Rb2BiAsO6 (Fm-3m) by PBEsol (remark: doubtful) => average distance between Bi and its 6 nearest neighbours 2.200 Å